DFT results

According to r²SCAN with the gap of HSE06, with independent particles, monoclinic Br₆Sn₂Zn (space group Cm) has a film k at 193 nm of 1.51 and a film n at 193 nm of 1.68.
At the r²SCAN level, cubic Ba₂H₆V (space group Fm3̄m) shows an enthalpy of formation of -0.59 eV atom⁻¹.
According to HSE06, orthorhombic Ru₃Ta₂ (space group Fmmm) has an electronic density of states near the Fermi level (within about 0.4 eV) of 0.396 states/eV per atom.
At the r²SCAN level, cubic GeRhV (space group F4̄3m) shows a min. optical phonon freq. at Γ (imag. as negative) of 218.3 cm-1, a Tr(κL)/3 at 300 K of 29.34 W m⁻¹ K⁻¹ and an average lattice thermal conductivity of the isotopically pure crystal at 300 K of 30.61 W m⁻¹ K⁻¹.
At the PET-OMat-S (machine-learned potential) level, rhombohedral C₃Ga₂Nb₅ (space group R3̄m) shows a stiffness matrix element C44 of 130.3 GPa, a VRH Poisson's ratio of 0.264, a longitudinal wave velocity of the polycrystalline aggregate of 6.576 km s⁻¹, a transverse acoustic velocity vT in polycrystalline form of 3.724 km s⁻¹ and a Debye temperature ΘD from the average sound velocity of 510.1 K.
At the r²SCAN level, hexagonal Al₃CsO₂₁Se₈ (space group P6̄2c) shows a nearest-neighbour bond length d(Se–O) of 1.67 angstrom, a nearest-neighbour bond length d(Al–O) of 1.87 angstrom and a nearest-neighbour bond length d(Cs–O) of 3.20 angstrom.
At the r²SCAN+D3(BJ) level, Si substituting for In in beta-InSe (space group P63/mmc) (1 in 16) (remark: doubtful) shows a substitution energy of 2.00 eV.
According to r²SCAN, Mg2SnTa2O8 (space group C2/c) has an average Mg Bader charge of 1.76 e, an average Sn Bader charge of 1.58 e, an average Ta Bader charge of 2.96 e and an average O Bader charge of -1.38 e.
According to PET-OMat-S+D3(BJ) (machine-learned potential), monoclinic AlBiIn₃P₃ (space group Cm) has a GH of 23.41 GPa, a Young's modulus (Voigt–Reuss–Hill average) of 61.63 GPa, a VRH Poisson's ratio of 0.317, a longitudinal wave velocity of the polycrystalline aggregate of 4.071 km s⁻¹, a transverse acoustic velocity vT in polycrystalline form of 2.110 km s⁻¹ and a Debye temperature ΘD from the average sound velocity of 235.6 K.
According to GFN1-xTB (tight binding), tetragonal BIn₃P₄ (space group P4̄m2) has a stiffness matrix element C44 of 29.20 GPa, a VRH Poisson's ratio of 0.356, a calculated Vickers hardness (empirical relation) of 3.920 GPa, a longitudinal wave velocity of the polycrystalline aggregate of 5.143 km s⁻¹, a transverse acoustic velocity vT in polycrystalline form of 2.432 km s⁻¹ and a Debye temperature ΘD from the average sound velocity of 287.9 K.
According to r²SCAN, orthorhombic AlFeSi (space group Fdd2) has an enthalpy of formation of -0.16 eV atom⁻¹.
At the r²SCAN level, Al(IO3)3 (space group P63) shows a number of electrons in occupied 3p states per Al atom of 0.7, a VBM-referenced center of mass of the occupied Al 3p partial DOS of -4.58 eV, a number of electrons in occupied 5p states per I atom of 2.2, a VBM-referenced center of mass of the occupied I 5p partial DOS of -4.95 eV, a number of electrons in occupied 2p states per O atom of 5.0 and a VBM-referenced center of mass of the occupied O 2p partial DOS of -2.25 eV.
According to r²SCAN+rVV10, KLaSiS4 (space group P21) has a square root of the per-axis mean-square displacement (MSD) of K at 298 K of 0.161 angstrom, a square root of the per-axis mean-square displacement (MSD) of La at 298 K of 0.114 angstrom, a square root of the per-axis mean-square displacement (MSD) of Si at 298 K of 0.107 angstrom and a square root of the per-axis mean-square displacement (MSD) of S at 298 K of 0.125 angstrom.
According to r²SCAN, monoclinic P₂Pd₈Sn (space group C2/m) has a stiffness matrix element C46 of -1.8 GPa.
According to r²SCAN, B27 titanium monosilicide (at 600 K) has a third-order anharmonic force in classically sampled thermal configurations as a percent of the harmonic force of 19, a four-phonon percentage of the total scattering rate of heat-carrying phonons of 5 and a percentage of κ_lat carried by phonon coherences of 2.
According to PBEsol, rhombohedral BeMg₂Te₅Zn₂ (space group R3m) (-1.2% uniaxial strain along [1-100]) has a volume of 28.6 Å^3/atom.